DFT results

## Si3C [C2/m], +0.75% biaxial strain in the (001) plane
Tersoff (force field) results
min. optical phonon freq. at Γ (imag. as negative): 149.6 cm^-1

## Sr2PtSi3 [P6/mmm]
r²SCAN results
λ at the reflectance dip: 650 nm
reflectance R(λ_dip): 33 %

## Ba2ZrS4 [I4/mmm]
optB88-vdW results
formation enthalpy: -2.11 eV/atom

## cubic MgMoRu2 [#225]
r²SCAN results
G-modulus: 110 GPa
E: 284 GPa
Poisson's ratio (μ): 0.29
ρ_calc: 9.24 g/cm3
modulus of hydrostatic compression: 229 GPa
AU: 0.02

## amorphous Ga43Sn26In25W6 oxide
r²SCAN+rVV10 results
remark: a learned potential made the glass
harmonic lattice specific heat CV at 100 K: 0.171 J/(g K)
harmonic lattice specific heat CV at 150 K: 0.252 J/(g K)
harmonic lattice specific heat CV at 200 K: 0.315 J/(g K)
harmonic lattice specific heat CV at 250 K: 0.363 J/(g K)
harmonic lattice specific heat CV at room temperature: 0.398 J/(g K)
harmonic lattice specific heat CV at 400 K: 0.444 J/(g K)

## tetragonal Sr3ON4 [#139]
r²SCAN+rVV10 results
bulk elastic modulus: 78 GPa

## orthorhombic La6PtAg5 [#65]
r²SCAN results
volume per atom: 27.1 Å^3/atom

## AgAlSe2(101)/InGaP2(100) [zincblende (110)] interface
r²SCAN+rVV10 with HSE06 band edges results
valence band offset ΔEv (positive if lower in InGaP2): -0.15 eV
conduction band offset ΔEc (positive if lower in InGaP2): 0.38 eV

## monoclinic RhV2S4 [#12]
r²SCAN results
ρ_calc: 4.93 g/cm3
energy relative to competing phases: 43 meV atom⁻¹
atomisation energy per atom: 4.83 eV/atom
DOS at EF: 0.46 per eV per atom

## tetragonal SrSiP2 [#122]
r²SCAN results
non-SOC r2SCAN band gap: 1.51 eV

## trigonal GeSiH3 [#147]
r²SCAN+rVV10 results
magnetic moment: 0.00 Bohr magnetons per atom

## orthorhombic LaBiTe(100) surface [#62], 12.0-Å-thick slab
r²SCAN+SOC results
γ_surf: 0.93 J/m^2

## hexagonal ZrCuAuAl [#187]
r²SCAN results
reflectivity at 450 nm: 50 %
reflectivity at 550 nm: 50 %
reflectivity at 633 nm: 49 %
reflectivity at 650 nm: 48 %

## Cu2Cd0.875Zn0.125GeS4 [#31], chemically disordered alloy
HSE06 results
calculated E_gap: 1.69 eV

## rhombohedral K3VO3Se [#161]
r²SCAN shifted to the HSE06 gap results
refractive index extrapolated to infinite wavelength: 1.82
clamped-ion dielectric permittivity ε(∞): 3.29
index of refraction n for 589 nm light: 1.87
Δn(λ → ∞): 0.080
optical anisotropy Δn (589 nm): 0.119
Abbe's number: 19

## rhombohedral ScInSe2 [#160], point defect H_i, optimal growth conditions for forming the defect
r²SCAN+rVV10 with HSE06 band edges results
formation energy with the Fermi level at midgap: 0.78 eV

## tetragonal Ta3Pt2 [#139]
EAM (force field) results
remark: doubtful: it relaxed to a cell whose proportions differ from the given one's by over 8%; without LO-TO splitting
ω_max(Γ): 142 cm^-1

## orthorhombic PrSiP3 [#33]
r²SCAN results
remark: 4f levels left out
E_hull: 0.0 meV atom⁻¹
ρ_calc: 4.02 g/cm3

## LiSrBi [Pnma], (100) surface, 8.1 Å film
WC results
CBM depth below vacuum: 3.17 eV

## KIrZnH6 [P312]
r²SCAN results
K 3p orbital occupancy per atom: 6.0
occupied K 3p band centre relative to the VBM: -13.11 eV
Ir 5d orbital occupancy per atom: 8.1
occupied Ir 5d band centre relative to the VBM: -1.69 eV
Zn 3d orbital occupancy per atom: 10
occupied Zn 3d band centre relative to the VBM: -5.52 eV

## trigonal Mg3Se2Te [#156]
PBEsol results
hole effective mass mh* harmonically averaged over directions: 0.465 m₀

## tetragonal Pd3Te [#82]
PBEsol results
volume per atom: 16.9 Å^3/atom

## In2Se3-tet on SnSe
r²SCAN+rVV10 results
binding energy Eb: 16.32 meV/Å^2
d_interlayer: 3.382 angstrom
interface dipole: -0.035 eV

## tetragonal In2S2Te [#109]
r²SCAN+D3(BJ) results
mean clamped-ion dielectric constant: 5.489
long-wavelength index of refraction (isotropic average): 2.343

## tetragonal CaFAt [#129], two-dimensional crystal, 1 ML
r²SCAN+D3(BJ) results
cleavage energy Ecl: 0.26 J/m^2

## Rb2CdGeCl6 [Fm-3m]
r²SCAN+rVV10 results
average Bader charge of Rb: 0.89 e
average Bader charge of Cd: 1.21 e
average Bader charge of Ge: 1.22 e
average Bader charge of Cl: -0.70 e

## monoclinic Ca3As2O6 [#14], temperature: 300, mass of: As, mass: 209.0
Boltzmann equation in PET-MAD, on a structure that the potential relaxed and DFT didn't, with As's mass set to 209 results
relative coherence contribution to the lattice thermal conductivity at room temperature (BTE, machine-learned potential, mass of one element modified): 35.63 %
proportion of heat-carrying phonon scattering due to 4-phonon interactions at room temperature (Peierls-Boltzmann equation, machine-learning force field, one element assigned a different mass): 10.2 %
phonon MFP at 50% κL accumulation at room temperature from the MLIP-based BTE with the atomic mass of one element modified: 10.8 nm
a-axis phonon thermal conductivity κph at room temperature (Boltzmann transport, machine-learned force field, one element's mass artificially changed): 1.22 W/mK
b-axis lattice thermal conductivity κ_lat at room temperature with mass substitution on one element (machine-learned interatomic potential, phonon BTE): 1.04 W/mK
phonon thermal conductivity in the c direction at room temperature from the Boltzmann transport equation using a machine-learned interatomic potential, with one element's mass altered: 1.17 W/mK

## hexagonal BiTa7O19 [#188], point defect W_Ta, crystallographic site 2c: x/a = 1/3, y/b = 2/3, z/c = 0
HSE06 results
(+1/0) donor level above the valence band: 3.27 eV
donor ionization energy (+1/0): 1.15 eV
acceptor ionization energy (0/-1): 3.70 eV
(0/-1) acceptor level below the conduction band: 0.72 eV
(-1/-2) double acceptor level above the valence band: 4.11 eV
(-1/-2) double acceptor level below the conduction band: 0.31 eV

## CaLaGa4 [Immm]
r²SCAN results
single-crystal elastic constant C44: 41.7 GPa
single-crystal elastic constant C55: 41.7 GPa
single-crystal elastic constant C66: 57.8 GPa

## monoclinic VAuGa [#11]
r²SCAN results
minimum Au–Ga interatomic distance: 2.63 angstrom
minimum V–Ga interatomic distance: 2.69 angstrom

## SrV6O11 [P63/mmc]
r²SCAN results
magnetization: 0.62 T
Fermi-level spin polarization: 100 %

## triclinic C13H11ClF2N2O3 [#2]
r²SCAN+rVV10 results
minimum C–H interatomic distance: 1.08 angstrom
minimum C–O interatomic distance: 1.21 angstrom
minimum C–N interatomic distance: 1.30 angstrom
closest C–C contact distance: 1.36 angstrom
minimum C–F interatomic distance: 1.36 angstrom
minimum C–Cl interatomic distance: 1.74 angstrom